We ran DFT (PBEsol) on Al2PAs (space group P3m1, trigonal) and found that its cell volume is 173.3 Å³, its number of formula units Z is 2 and its volume per atom is 21.66 Å³. When matlockite PbFCl is calculated with CHGNet 0.3.0 (machine-learned potential), the unit cell volume (6 atoms) is 125.8 Å³. When the potassium bismuth oxide KBiO2 (space group P4mm, tetragonal) is calculated with DFT (PBEsol), the unit cell volume is 69.85 Å³ and the number of atoms in the cell is 4. We ran DFT (PBEsol) on A15 Fe (space group Pm-3n) and found that its volume of the conventional unit cell is 87.41 Å³ and its number of atoms in the cell is 8.